orthorhombic NiCoF4 in Cmmm, T = 600 K | r²SCAN+U | 3rd-order/2nd-order force ratio in percent for thermal displacements with classical statistics: 28 | percent of heat-carrying phonon scattering due to four-phonon processes: 18 | coherence contribution to lattice thermal conductivity in percent: 8
monoclinic RbErP2Se7 in C2 | r²SCAN+rVV10 | average volume per atom: 30.0 A^3/atom
pyrite-type rhodium ditelluride | optB88-vdW | density: 8.45 g cm⁻³ | formation energy ΔEcp relative to the most competing phases: 24 meV per atom | Fermi-level density of states: 0.73 per eV per atom; vs measured: density = 8.89 g/cm³ (pyrite, polycrystal, X-ray density from lattice parameter)
L11 PdAg | r2SCAN meta-GGA | unit-cell parameter a: 2.824 angstrom | lattice constant c: 13.85 angstrom
monoclinic LaSbS3 in P21/c | HSE06+D3 | calculated E_gap: 2.17 eV
YRuPd2B in P4/mmm | r2SCAN meta-GGA | Y-site Vzz: 4.06 ×10²¹ V/m² | EFG asymmetry (Y): 0.00 | Ru-site Vzz: -4.79 ×10²¹ V/m² | EFG asymmetry (Ru): 0.00 | magnitude of the Ru quadrupole coupling constant: 53.3 MHz | highest nuclear quadrupole resonance frequency of ruthenium: 16.0 MHz
PbTiO3 (100) [P4mm] on CaF2 (110) [Fm-3m] | r²SCAN+rVV10 | ideal work of separation (W_sep): 1.33 J m-2 | shortest nearest-neighbor distance across the interface: 2.09 angstrom | potential step due to the interface dipole: 1.09 eV
monoclinic Mg5CdS6 in C2/m, Vac(Cd) | HSE06 hybrid DFT | (2+/2-) defect level above the top of the valence band: 0.61 eV | (2+/2-) defect level below the bottom of the conduction band: 2.46 eV
tetragonal La5Cu3 in P4/mmm | r2SCAN meta-GGA | magnetic moment per atom: 0.00 μ_B/atom
In3AlCl6 in Cmc21 | r²SCAN+rVV10 | distance to the convex hull: 42 meV per atom | E_coh: 3.28 eV/atom | density: 3.12 g cm⁻³
orthorhombic Nb4As3 in Cmcm | r2SCAN meta-GGA | elastic stiffness constant C44: 88.0 GPa | elastic stiffness constant C55: 103 GPa | elastic stiffness constant C66: 114 GPa
Na3LaCe2Se6 in C2/m | r²SCAN+rVV10 | distance to the convex hull: 0.0 meV per atom | E_coh: 4.68 eV/atom | density: 4.82 g cm⁻³
tetragonal Sc2FeAl4Si2 in I4/mmm | r2SCAN meta-GGA | AFM–PM transition temperature TN: 249 K | mean-field ordering temperature: 455 K | Curie–Weiss temperature: -217 K | magnon bandwidth: 341 meV
monoclinic Cd3ZnSe3Te in Pm, (010)-plane biaxial strain: -1.6% | DFT (PBEsol) | calculated E_gap: 0.67 eV
tetragonal La2Zr2O5Se2 in I4/mmm, T = 300 K | r2SCAN meta-GGA | median mean free path of heat-carrying phonons: 41 nm | median speed of heat-carrying phonons: 2.7 km/s | median heat-carrier lifetime: 12 ps
(110)-oriented tetragonal Zr4CoPt surface in P4/mcc, slab thickness = 9.1 Å | PET-OMat-S (machine-learned potential) | surface energy: 1.48 J m-2
orthorhombic aluminum thiophosphate in P222, valence-band holes | HSE06 with spin–orbit coupling | peak relaxation-time-normalized power factor at 300 K: 5.0 ×10¹⁰ W/(m K² s) | peak relaxation-time-normalized power factor at 600 K: 11 ×10¹⁰ W/(m K² s) | peak relaxation-time-normalized power factor at 900 K: 15 ×10¹⁰ W/(m K² s)
rhombohedral ZnWN2 in R3m | HSE06 hybrid DFT | calculated E_gap: 0.64 eV
monoclinic AgIrF5 in C2/c | r2SCAN meta-GGA | Curie–Weiss temperature: -8.0 K
(10-10)-oriented trigonal MgHgSeS surface in P3m1 | r²SCAN+rVV10 | surface energy: 0.44 J m-2
hexagonal Mo2Rh3Pt3 in P-6m2 | r2SCAN meta-GGA | real dielectric function ε1(633 nm): 6.4 | imaginary part of the dielectric function at 633 nm: 44
Y2Ni7 in R-3m | r2SCAN meta-GGA | G-modulus: 64 GPa | elastic modulus (E): 169 GPa
tetragonal BaCuIn3 in I4mm | r2SCAN meta-GGA | L* value: 78 | redness (a*): 4 | b*: -1 | metric chroma C*ab: 4
HfTiS4 in P2/m | r²SCAN+rVV10 | exfoliation energy: 19.6 meV/Å^2 | E_exf per atom: 70 meV per atom | monolayer ionization potential: 6.40 eV | electron affinity of the monolayer: 5.70 eV
orthorhombic SrSn3Se4 in Cmmm | r²SCAN+rVV10 | solar absorptance αs (opaque): 55 % | fraction of daylight transmitted by a 10-nm-thick film: 23 % | width of the energy range where the principal components of Re ε differ in sign: 0.00 eV | average interband dielectric loss factor ε″ over the 800–2500 nm band: 7.6
monoclinic Ga3AlP2Sb2 in Cm | SOGGA11 | near-Fermi-level density of states (DOS, window half-width ≈ 0.4 eV): 0.071 states/eV per atom
orthorhombic PdTe2Se4 in Cmmm | r²SCAN+rVV10 | elastic stiffness constant C11: 64.5 GPa | elastic stiffness constant C12: 26.5 GPa | elastic stiffness constant C13: 45.1 GPa | elastic stiffness constant C22: 89.4 GPa | elastic stiffness constant C23: 26.4 GPa | elastic stiffness constant C33: 75.1 GPa
rhombohedral SrLa2HfO6 in R3, N(O) (next to 1 Hf, 2 La and 1 Sr), 1 in every 18 substituted | SevenNet-0 (machine-learned potential) | substitution energy: 4.98 eV
trigonal KHgRhCl6 in P-31c | r²SCAN+rVV10 | distance to the convex hull: 32 meV per atom | E_coh: 2.90 eV/atom | density: 3.78 g cm⁻³ | E_form (SOC): -1.191 eV/atom
Ge6Si6PoS23 in P1 | r²SCANh | average volume per atom: 23.9 A^3/atom
tetragonal BaMgZnGe2 in I-4m2 | r2SCAN meta-GGA | density of states at the Fermi energy: 0.16 per eV per atom
orthorhombic Na3GaBr4 in Cmmm | r²SCAN+rVV10 shifted to the HSE06 gap | absorption threshold for vertical transitions at α = 1 μm⁻¹: 4.03 eV | calculated absorption edge offset above Eg: 0.08 eV | absorption threshold for vertical transitions at α = 10 μm⁻¹: 4.52 eV | direct contribution to the absorption coefficient at 589 nm: 0.00 per μm | limiting efficiency of a 0.5-micrometre-thick solar cell based on the direct absorption spectrum: 0.0 %